{"formula": "Ga–O glass (40 at.% Ga and 60 at.% O)", "case": "Fe incorporated on the Ga site, mean across sites", "xc": "HSE", "remark": "this method failed its lab check; a learned potential made the glass; only 1 of 6 sites gave a value", "Hubbard correlation energy U_eff of the center with charge -1 [eV]": 1.07}
{"formula": "Al–Hf–O glass (25 at.% Al, 12.5 at.% Hf and 62.5 at.% O)", "case": "Cu incorporated on the Hf site, mean across sites", "xc": "HSE", "remark": "this method failed its lab check; a learned potential made the glass; only 1 of 6 sites gave a value", "Hubbard correlation energy U_eff of the center with charge -1 [eV]": 1.20}